DFT results

* tetragonal InGaP2(001) [zincblende (100)]/cubic GaP(100), lattice match 2: r2SCAN+rVV10 (remark: not checked against measurements) Ev(InGaP2) - Ev(GaP) 0.13 eV, Ec(InGaP2) - Ec(GaP) -0.26 eV
* Y2Sc2CBi2 (I4/mmm): r²SCAN average volume per atom 23.6 Å^3/atom
* BAl3Sb4 (R3m): r2SCAN+D4 D(E) averaged from about 0.2 eV below to about 0.2 eV above EF 0.031 states/eV per atom
* rhenium ditelluride (P-1): HSE06+D3 calculated bandgap energy 0.38 eV
* K3AlAs2 (P-1): r2SCAN+rVV10 occupied As 4p band centre relative to the VBM -1.53 eV
* SrPdF6 (R-3): CAM-B3LYP calculated bandgap energy 7.96 eV
* YbCd7Al4As4S8 (R3m): r2SCAN+rVV10 theoretical density 4.60 g/cm3, signed distance to the hull of all other phases (positive above) 46 meV/atom, energy of cohesion 3.48 eV/atom
* CuIn3As2Se2 (P-4m2): GGA-PBEsol formation enthalpy -0.29 eV/atom
* Pb3Zn2S3Te2 (R3m): GGA-PBEsol D(E) averaged from about 0.2 eV below to about 0.2 eV above EF 0.028 states/eV per atom
* La2Ru (P42/mnm): r²SCAN Vzz(La) -2.09 ×10²¹ V/m², asymmetry parameter of the electric field gradient at La 0.35, unsigned quadrupole coupling constant (QCC) of La 10.4 MHz, La NQR frequency ν_NQR (highest line) 2.20 MHz, Vzz(Ru) -2.16 ×10²¹ V/m², asymmetry parameter of the electric field gradient at Ru 0.51
* BaAg2SiTe3Se (P1): r2SCAN+SOC (remark: The undoped crystal's own electrons and holes change the coefficient by 10 μV/K or more up to 10¹⁹ per cm³ at 600 K and up to 10¹⁹ at 900 K, and the second set's often at heavier doping and lower temperature too. Those values hang on the gap, and on giving electrons and holes the same relaxation time. r2SCAN usually makes a gap too narrow. HSE06 gives these bands a gap of 0.55 eV) intrinsic Seebeck coefficient along the direction of highest electrical conductivity at 300 K 98 μV K⁻¹, intrinsic Seebeck coefficient along the direction of highest electrical conductivity at 600 K 67 μV K⁻¹, intrinsic Seebeck coefficient along the direction of highest electrical conductivity at 900 K 55 μV K⁻¹, thermopower S at 300 K (undoped, direction of second-highest electrical conductivity) 55 μV K⁻¹, thermopower S at 600 K (undoped, direction of second-highest electrical conductivity) 33 μV K⁻¹, thermopower S at 900 K (undoped, direction of second-highest electrical conductivity) 24 μV K⁻¹
* Y2MgTe4 (Fd-3m): r2SCAN+rVV10 average volume per atom 34.7 Å^3/atom
* C4F6 (R-3m): HSE06+D3 (remark: doubtful) hole effective mass (harmonic mean over directions) 8.843 m_0
* TaCoSn (F-43m), keeping the VCoSn lattice: TASK calculated bandgap energy 1.38 eV
* YFeNi2 (P63/mmc): r²SCAN formation enthalpy -0.24 eV/atom
* La3AgSiSe7 (P63): r²SCAN Si–Se nearest-neighbor distance 2.25 Å, Ag–Se nearest-neighbor distance 2.56 Å, La–Se nearest-neighbor distance 3.05 Å